1. C8H22I6N2 [P-1]: r2SCAN+rVV10 H–N nearest-neighbor distance 1.03 Å, C–H nearest-neighbor distance 1.09 Å, H–I nearest-neighbor distance 2.60 Å, smallest iodine–iodine separation d_min 2.83 Å
2. ScZrPdZn [P4mm]: DFT-r2SCAN Sc–Pd nearest-neighbor distance 2.85 Å, Sc–Zn nearest-neighbor distance 2.87 Å, Zr–Zn nearest-neighbor distance 2.88 Å
3. C8H2O3Cl2 [C2/c]: r2SCAN+rVV10 C–H nearest-neighbor distance 1.08 Å, C–O nearest-neighbor distance 1.20 Å, smallest carbon–carbon separation d_min 1.38 Å, C–Cl nearest-neighbor distance 1.71 Å
4. CaMnSbO6 [P-31c]: r2SCAN+U Mn–O nearest-neighbor distance 1.89 Å, Sb–O nearest-neighbor distance 1.98 Å, Ca–O nearest-neighbor distance 2.36 Å
5. IrHBr4 [C2/c]: r2SCAN+rVV10 H–Br nearest-neighbor distance 1.71 Å, Ir–Br nearest-neighbor distance 2.49 Å
6. Cu3Si [Fm-3m]: DFT-r2SCAN smallest copper–copper separation d_min 2.48 Å, Cu–Si nearest-neighbor distance 2.48 Å
7. FeTeS [Pmn21]: DFT-r2SCAN Fe–S nearest-neighbor distance 2.32 Å, Fe–Te nearest-neighbor distance 2.48 Å
8. Y3Ni2Sn3 [Cmcm]: DFT-r2SCAN Ni–Sn nearest-neighbor distance 2.55 Å, Y–Ni nearest-neighbor distance 3.06 Å, Y–Sn nearest-neighbor distance 3.10 Å
9. LiCoPdO4 [Imma]: r2SCAN+U Co–O nearest-neighbor distance 1.92 Å, Li–O nearest-neighbor distance 1.96 Å, Pd–O nearest-neighbor distance 2.00 Å
10. MnNi2InN [P4/mmm]: DFT-r2SCAN Mn–N nearest-neighbor distance 1.92 Å, Ni–N nearest-neighbor distance 1.97 Å, Ni–In nearest-neighbor distance 2.75 Å
11. NaNpO2(CO3) [Pmn21]: r2SCAN+U C–O nearest-neighbor distance 1.27 Å, Np–O nearest-neighbor distance 1.82 Å, Na–O nearest-neighbor distance 2.35 Å
12. KBaInAs2 [C2/m]: r2SCAN+rVV10 In–As nearest-neighbor distance 2.67 Å, K–As nearest-neighbor distance 3.20 Å, Ba–As nearest-neighbor distance 3.22 Å
13. Li2Cu5Si4O14 [P-1]: DFT-r2SCAN Si–O nearest-neighbor distance 1.60 Å, Cu–O nearest-neighbor distance 1.88 Å, Li–O nearest-neighbor distance 1.95 Å
14. K4I3Cl [Cmmm]: r2SCAN+rVV10 K–Cl nearest-neighbor distance 3.26 Å, K–I nearest-neighbor distance 3.42 Å
15. Cs2OsH7 [C2/c]: DFT-r2SCAN Os–H nearest-neighbor distance 1.65 Å, Cs–H nearest-neighbor distance 2.94 Å
16. C11H15BINO4 [P21]: r2SCAN+rVV10 H–O nearest-neighbor distance 1.00 Å, H–N nearest-neighbor distance 1.03 Å, C–H nearest-neighbor distance 1.08 Å, C–O nearest-neighbor distance 1.25 Å, B–O nearest-neighbor distance 1.37 Å, smallest carbon–carbon separation d_min 1.39 Å